According to a learned potential, TaPt in P4/mmm has an energy of the lowest competing structure found in a search relative to this crystal (both relaxed with a machine-learning potential, not DFT) of 17 meV per atom.